| Compound | Symmetry | Theory | Remark | Result |
|---|---|---|---|---|
| RbMg2InCl6 | P21/m | HSE06+D3 | - | net moment per formula unit 0.00 μB |
| Sr2BeAs2 | P42/mcm | r²SCAN+rVV10 | - | net magnetic moment 0.00 μB per formula unit |
| Sr3PdMnO6 | R-3c | r2SCAN | - | total spin moment per formula unit 0.00 μB |
| Co2Cu | I4/mcm | r2SCAN | another spin order may be lower | net moment per formula unit 3.75 μB |
| Ca2Zn17 | R-3m | r2SCAN | - | magnetic moment 0.00 μB/formula unit |
| CrCdInF6 | P312 | TASK | another spin order may be lower | net magnetic moment 3.00 μB/formula unit |
| calcium iodate | C2/c | r2SCAN | - | total spin moment 0.00 μB/formula unit |
| Na2NiRhO6 | C2/c | r²SCAN+U | - | total spin moment 0.00 μB/formula unit |
| MgGa2N2 | R-3m | r2SCAN | - | total magnetic moment 0.00 μB per formula unit |
| Ti5Cu8Ga3 | P4/mmm | r2SCAN | the magnetic order is undecided | total magnetic moment per formula unit 0.00 μB |
| Ru2HfGa | Fm-3m | r2SCAN | - | net moment per formula unit 0.00 μB |
| fresnoite (Ba2TiSi2O8) | - | r2SCAN | - | net magnetic moment 0.00 μB per formula unit |